Simulation summary

## CsCuThSe3 (space group Cmcm)
r2SCAN+rVV10 results
hole effective mass along [100]: 0.52 m_0
c-axis hole effective mass: 2.2 m_0
hole effective mass along the b axis: 20 m_0

## Rb2PtC2(10-10) deposited on BaMg2P2(0001)
r2SCAN+rVV10 with HSE06 band edges results
valence band offset ΔE_v (positive if lower in BaMg2P2): 0.92 eV
conduction band offset ΔE_c (positive if lower in BaMg2P2): 0.66 eV

## LiGe (space group Cmcm)
G₀W₀@r2SCAN results
G0W0 quasiparticle lifetime of electrons 2 eV above the Fermi level: 6.3 fs
G0W0 electron inelastic mean free path at 2 eV: 5.2 nm
G0W0 electron inelastic mean free path at 5 eV: 2.0 nm
G0W0 hole lifetime at 2 eV: 3.3 fs
G0W0 hole inelastic mean free path at 2 eV: 2.3 nm

## YRh2/diamond(100)
r2SCAN meta-GGA results
specific interface energy γ_i: 3.78 J/m²

## MgZn2N2 (space group P-3m1)
HSE06+SOC results
electrical conductivity per relaxation time σ/τ of the undoped material at 900 K: 0.00089 ×10¹⁸ per Ω m s

## Nb2VMn6 (space group P1)
r2SCAN meta-GGA results
ρ: 7.29 g/cm3
E_compound − E_competing phases: 100 meV per atom
cohesive energy (E_coh): 4.08 eV atom⁻¹
N(E_F): 0.78 per eV per atom

## Co2(TeO3)Cl2 (space group P21/m)
HSE06 hybrid DFT results
calculated electronic band gap: 4.12 eV

## RbBiCl4 (space group C2/c)
r2SCAN+SOC results
valence-band spin splitting: 0.00 meV
linear spin-splitting coefficient for holes: 0.00 eV Å
conduction-band spin splitting Δ_c: 0.00 meV
spin-splitting parameter α of the conduction band: 0.00 eV Å

## amorphous SiO2-B2O3-Al2O3 (molar ratio 75:16.2:8.8)
r2SCAN meta-GGA results
remark: a learned potential made the glass
static dielectric constant: 4.04

## Ba3RhO6 (space group C2/m)
r2SCAN meta-GGA results
maximum integrated spin magnetization within an atomic sphere: 1.30 Bohr magnetons

## BeSiP2 (space group I-42d), electrons
r2SCAN+SOC results
Seebeck coefficient at 600 K and a carrier concentration of 1e+18 cm⁻³: -586 uV/K
Seebeck coefficient at 600 K and a carrier concentration of 1e+19 cm⁻³: -389 uV/K
Seebeck coefficient at 600 K and a carrier concentration of 1e+20 cm⁻³: -200 uV/K
Seebeck coefficient at 600 K and a carrier concentration of 1e+21 cm⁻³: -72 uV/K

## Y11Mg9Ni4 (space group Cmmm)
r2SCAN meta-GGA results
magnetic polarization J: 0.022 T
spin polarization at the Fermi level: 2 %